First-principles data

crystal; space group; theory; result
trigonal CsPuSnI₆; P312; r2SCAN+rVV10; "energy above the ground-state hull 43 meV/atom; cohesive energy per atom 3.03 eV/atom; calculated density 4.64 g/cm^3; E_form (SOC) -1.151 eV/atom"
orthorhombic LaAlS₃; Pna2₁; r²SCAN; "energy above the ground-state hull 2 meV/atom; cohesive energy per atom 5.20 eV/atom; calculated density 3.73 g/cm^3"
triclinic Ag(AsF₆)₂; P-1; r2SCAN+rVV10; "energy above the ground-state hull 0.0 meV/atom; cohesive energy per atom 3.44 eV/atom; calculated density 4.26 g/cm^3"
trigonal Hg₃MnS₂F₆; P-3m1; r2SCAN+U+rVV10; "energy above the ground-state hull 50 meV/atom; calculated density 6.54 g/cm^3; E_form (SOC) -1.605 eV/atom"
TiTcFeSb; F-43m; r²SCAN; "energy above the ground-state hull 109 meV/atom; cohesive energy per atom 4.78 eV/atom; calculated density 9.22 g/cm^3; E_form (SOC) -0.232 eV/atom"
rhombohedral Ba₄Ru₃TaO₁₂; R-3m; r²SCAN; "energy above the ground-state hull 0.0 meV/atom; cohesive energy per atom 5.87 eV/atom; calculated density 7.38 g/cm^3; E_form (SOC) -2.417 eV/atom"
Sn2SeS; P21/m; r2SCAN+rVV10; "energy above the ground-state hull 4 meV/atom; cohesive energy per atom 3.67 eV/atom; calculated density 5.59 g/cm^3; E_form (SOC) -0.486 eV/atom"
monoclinic Na₂MgUS₄; P2/m; r²SCAN; "energy above the ground-state hull 24 meV/atom; cohesive energy per atom 4.33 eV/atom; calculated density 4.17 g/cm^3"
TlAg2MoBr8; P-1; r2SCAN+U+rVV10; "energy above the ground-state hull 9 meV/atom; calculated density 5.61 g/cm^3; E_form (SOC) -0.620 eV/atom"
monoclinic Ca₂ThNpAs₄; P2/m; r2SCAN+rVV10; "energy above the ground-state hull 11 meV/atom; cohesive energy per atom 4.95 eV/atom; calculated density 6.64 g/cm^3; E_form (SOC) -1.459 eV/atom"
C15H15Cl2N3O4; P-1; r2SCAN+rVV10; "energy above the ground-state hull 303 meV/atom; cohesive energy per atom 4.84 eV/atom; calculated density 1.56 g/cm^3"
orthorhombic BaSr₂Te₃; Immm; r2SCAN+rVV10; "energy above the ground-state hull 12 meV/atom; cohesive energy per atom 4.32 eV/atom; calculated density 4.92 g/cm^3; E_form (SOC) -2.045 eV/atom"
trigonal RbInAl₂I₈; P-3; r2SCAN+rVV10; "energy above the ground-state hull 29 meV/atom; cohesive energy per atom 2.77 eV/atom; calculated density 4.00 g/cm^3; E_form (SOC) -0.869 eV/atom"
monoclinic K(H₃PO₄)(H₂PO₄); P2₁/c; r²SCAN; "energy above the ground-state hull 0.0 meV/atom; cohesive energy per atom 4.42 eV/atom; calculated density 2.13 g/cm^3"
cubic Ag₃InTiS₄; P-43m; r2SCAN+rVV10; "energy above the ground-state hull 172 meV/atom; cohesive energy per atom 3.84 eV/atom; calculated density 4.54 g/cm^3"
rhombohedral CsHg₂UI₆; R-3; r2SCAN+U; "energy above the ground-state hull 174 meV/atom; calculated density 5.07 g/cm^3"